Calculated properties

[PBEsol] Ti2Si3C5 [I-4m2]: volume of the conventional unit cell = 226.5 Å³, number of atoms in the cell = 20, volume per atom = 11.33 Å³
[r2SCAN] FeGa4Ge2La [P4/mmm]: volume of the unit cell (8 atoms) = 149.4 Å³